When an isolated sheet of S4 Te1 Zr1 [C2/m] (1L nanosheet) is calculated with r2SCAN+D3(BJ), the cleavage energy E_cl is 0.31 J m⁻².

When an isolated sheet of Se6 Sn2 Zr1 [P-31m] (2-layer stack) is calculated with r2SCAN+D3(BJ), the cleavage energy E_cl is 0.30 J m⁻².